* AlWN3 (space group Pmc2_1): DFT (r2SCAN) volume of the unit cell 125.4 Å³, number of formula units Z 2, volume per atom 12.54 Å³
* Hf3Ru2Ni (space group P4/mmm): DFT (PBEsol) conventional cell volume (6 atoms) 97.20 Å³
* rhombohedral LiNbO3 (space group R3c): r2SCAN+rVV10 volume of the conventional unit cell (hexagonal axes, 30 atoms) 313.8 Å³
* DyCo3Ga2 (space group P6/mmm): DFT (r2SCAN) unit cell volume 264.6 Å³, number of atoms in the cell 18
* Zr7TiO4 (space group P3m1): DFT (r2SCAN) unit cell volume 187.5 Å³, number of formula units Z 1
* CrSeS (space group C2/m): r2SCAN+rVV10 conventional cell volume 233.0 Å³, number of atoms in the cell 12
* PtAgCu (space group I4mm): r2SCAN+SOC conventional cell volume (6 atoms) 87.59 Å³, volume per atom 14.60 Å³
* SrLa7Ni4Se8S8 (space group Cm): DFT (PBEsol) unit cell volume (56 atoms) 1197 Å³
* Janus SnSSe (space group P3m1): PET-OMAD-S+D3(BJ) (machine-learned potential) conventional cell volume 66.91 Å³, number of formula units Z 1
* Sc2HfPd3Ge3 (space group Amm2): DFT (r2SCAN) unit cell volume (Z = 2) 306.3 Å³
* Zr2MnIr2ZnAl2 (space group Fmm2): DFT (r2SCAN) unit-cell volume 987.7 Å³, number of formula units Z 8
* CdHg3Te4 (space group Amm2): DFT (PBEsol) unit-cell volume 550.7 Å³, number of formula units Z 2